r²SCAN run on Ca3La3Au4 (Amm2, orthorhombic) finished: real part ε1 of the complex permittivity for 633 nm light = -9.5, imaginary part of the relative permittivity at 633 nm = 12
r²SCAN run on Li5Pt2Si (P-4m2, tetragonal) finished: real part ε1 of the complex permittivity for 633 nm light = -13, imaginary part of the relative permittivity at 633 nm = 12
r²SCAN run on ScIr2Ga7 (I4/mmm, tetragonal) finished: real part ε1 of the complex permittivity for 633 nm light = -1.6, imaginary part of the relative permittivity at 633 nm = 15
r²SCAN run on Ag5Au12Al2 (Immm, orthorhombic) finished: real part ε1 of the complex permittivity for 633 nm light = -17, imaginary part of the relative permittivity at 633 nm = 5.0
r²SCAN run on Sc6Ru5Si (Cmmm, orthorhombic) finished: real part ε1 of the complex permittivity for 633 nm light = 0.67, imaginary part of the relative permittivity at 633 nm = 15
r²SCAN run on Pd8CuIn2 (C2/m) finished: real part ε1 of the complex permittivity for 633 nm light = -7.8, imaginary part of the relative permittivity at 633 nm = 18
r²SCAN run on Y2RuAu (P4/mmm, tetragonal) finished: real part ε1 of the complex permittivity for 633 nm light = -3.9, imaginary part of the relative permittivity at 633 nm = 13
r²SCAN run on NiAs-type CuSn (P6_3/mmc, hexagonal) finished: real part ε1 of the complex permittivity for 633 nm light = -31, imaginary part of the relative permittivity at 633 nm = 31
r²SCAN run on CrNi2Ir (I-4m2) finished: real part ε1 of the complex permittivity for 633 nm light = -7.6, imaginary part of the relative permittivity at 633 nm = 31
r²SCAN run on Ru2CrAl (P4/mmm, tetragonal) finished: real part ε1 of the complex permittivity for 633 nm light = 7.7, imaginary part of the relative permittivity at 633 nm = 46
r²SCAN run on YIr2Si2 (P4/nmm, tetragonal) finished: real part ε1 of the complex permittivity for 633 nm light = -0.91, imaginary part of the relative permittivity at 633 nm = 17
r²SCAN run on Hf3Mn2Zn (P4/mmm, tetragonal) finished: real part ε1 of the complex permittivity for 633 nm light = 0.43, imaginary part of the relative permittivity at 633 nm = 15
r²SCAN run on Sr2MgAg3Sn4 (P-4m2, tetragonal) finished: real part ε1 of the complex permittivity for 633 nm light = 2.0, imaginary part of the relative permittivity at 633 nm = 9.8
r²SCAN run on Ti2MoC2 (C2/m) finished: real part ε1 of the complex permittivity for 633 nm light = 0.79, imaginary part of the relative permittivity at 633 nm = 19
r²SCAN run on Na3Li4Sn2 (P-3m1, trigonal) finished: real part ε1 of the complex permittivity for 633 nm light = -2.0, imaginary part of the relative permittivity at 633 nm = 9.1
r²SCAN run on ScMg2Sn2 (Cmcm, orthorhombic) finished: real part ε1 of the complex permittivity for 633 nm light = -8.4, imaginary part of the relative permittivity at 633 nm = 32
r²SCAN run on CuAgSb (F-43m, cubic) finished: real part ε1 of the complex permittivity for 633 nm light = -1.4, imaginary part of the relative permittivity at 633 nm = 2.0
r²SCAN run on MoMnGaC (P-6m2) finished: real part ε1 of the complex permittivity for 633 nm light = 2.0, imaginary part of the relative permittivity at 633 nm = 19
r²SCAN run on MgAl (Pmma, orthorhombic) finished: real part ε1 of the complex permittivity for 633 nm light = -41, imaginary part of the relative permittivity at 633 nm = 25
r²SCAN run on SbP5 (P2_1/m, monoclinic) finished: real part ε1 of the complex permittivity for 633 nm light = 19, imaginary part of the relative permittivity at 633 nm = 20
r²SCAN run on ScZn2Ga (P4/mmm, tetragonal) finished: real part ε1 of the complex permittivity for 633 nm light = 2.3, imaginary part of the relative permittivity at 633 nm = 18
r²SCAN run on Nb4GeC2N (P-6m2, hexagonal) finished: real part ε1 of the complex permittivity for 633 nm light = 0.28, imaginary part of the relative permittivity at 633 nm = 21
r²SCAN run on BaPd4Ga8 (I4/mmm) finished: real part ε1 of the complex permittivity for 633 nm light = -2.8, imaginary part of the relative permittivity at 633 nm = 26
r²SCAN run on LaMg2AgAu4 (R-3m, rhombohedral) finished: real part ε1 of the complex permittivity for 633 nm light = -14, imaginary part of the relative permittivity at 633 nm = 24